First-principles data

Crystal & Space group & Theory & Remark & Magnetic moment per formula unit [μB] \\
\hline
Mn₃AlC (manganese aluminum carbide) & #221 & GGA-PBEsol & other calculations of this phase find no net moment & 3.96 \\
intermetallic ThPb & #194 & r²SCAN & - & 0.00 \\
Sr2MgH4F2 & I4/mmm & r²SCAN & - & 0.00 \\
YOsSi (yttrium osmium silicide) & #189 & r²SCAN & - & 0.00 \\
La4N2F & P-3m1 & GGA-PBEsol & - & 0.00 \\
GdPd₂P₂ (gadolinium palladium phosphide) & #139 & HSE & other calculations of this phase find no net moment & 7.04 \\
BePt₇(SO₄)₈ & #2 & HSE & - & 0.00 \\
CuMn₂InTe₄ (copper manganese indium telluride) & #121 & HSE & - & 0.00 \\
TiB₄ (titanium boride) & #71 & GGA-PBE & - & 0.00 \\
silicon ditelluride (SiTe₂) & #72 & r²SCAN & - & 0.00 \\
CaPt2Ge2 & P4/nmm & GGA-PBEsol & - & 0.00 \\
YbZnCl₅ (ytterbium zinc chloride) & #2 & r²SCAN & - & 0.00 \\